DFT results

Eu1 Li1 O2 (space group #62) | r2SCAN meta-GGA | unit cell volume (16 atoms): 210.1 Å³
Cl2 Cr1 Cs1 I1 (space group #63) | r2SCAN+rVV10 | unit cell volume (Z = 4): 648.0 Å³ | volume per atom: 32.40 Å³
Re1 S3 Se1 Ti1 (space group #156) | DFT-LDA | unit cell volume (6 atoms): 106.3 Å³
Al2 Co1 (space group #225) | SCAN+rVV10 | unit cell volume (Z = 4): 173.3 Å³
InAlN2 (space group P3m1) | DFT-LDA | unit cell volume: 50.52 Å³ | number of atoms in the cell: 4
S6 Sn1 Ti1 Zr1 (space group #8) | HSE06+D3(BJ) | unit cell volume: 371.1 Å³ | number of formula units Z: 2
rock-salt SiC (space group Fm-3m) | r2SCAN meta-GGA | unit cell volume: 66.04 Å³ | number of atoms in the cell: 8
rhombohedral perovskite potassium niobate | AM05 | unit cell volume (hexagonal axes, 15 atoms): 194.2 Å³
ordered RhAsTe0.25Se0.75 (space group #146) | DFT (PBEsol) | unit cell volume (hexagonal axes): 642.7 Å³ | number of atoms in the cell: 36
Fe1 Mn5 (space group #12) | r2SCAN meta-GGA | unit cell volume (Z = 2): 161.0 Å³
MoTiGe2Si2 (space group F222) | PET-MAD-S 1.6 (machine-learned potential) | unit cell volume (24 atoms): 344.7 Å³
Cl6 K1 Pa1 Rb1 (space group #163) | r2SCAN+rVV10 | unit cell volume: 634.9 Å³ | number of atoms in the cell: 18